| crystal | symmetry | method | remark | max-to-min anisotropy ratio of the phonon thermal conductivity at 300 K from r²SCAN BTE calculations | smallest principal value of the lattice thermal conductivity tensor at 300 K from the Boltzmann transport equation with r²SCAN [W m-1 K-1] | average κ$_{lat}$ (r2SCAN+vdW, 300 K) [W m-1 K-1] |
|---|---|---|---|---|---|---|
| Mg$_2$In$_2$TeS$_4$ | No. 164 | Boltzmann equation in r2SCAN+rVV10 | without scattering by electrons; metallic, and in good metals electrons carry most of the heat; the lattice part leaves out scattering by electrons, so may be too high | 5.04 | 1.45 | 5.34 |